Simulation summary

NaGaThCl6 (P42nm); r²SCAN+rVV10 shifted to the HSE06 gap; real part of the refractive index at 589 nm with the electric field perpendicular to c 1.81; RI at 589 nm (along c) 1.84
Cs2ThBr4Cl2 (C2/m); r²SCAN+rVV10 shifted to the HSE06 gap; refractive index (589 nm, 37° from c) 1.80; principal refractive index at 589 nm (35° from a) 1.83; refractive index at 589 nm for light polarized along b 1.84
CaPdF4 (P21/c); r²SCAN shifted to the HSE06 gap; principal refractive index at 589 nm (10° from a) 1.61; refractive index at 589 nm nearly normal to the ab plane 1.69; refractive index at 589 nm for light polarized along b 1.69
Mg(HSO4)2·H2O (P21/c); r²SCAN+rVV10 shifted to the HSE06 gap; RI (λ = 589 nm, ⊥ ab plane) 1.54; index of refraction for a-polarized light (589 nm) 1.58; refractive index at 589 nm for light polarized along b 1.58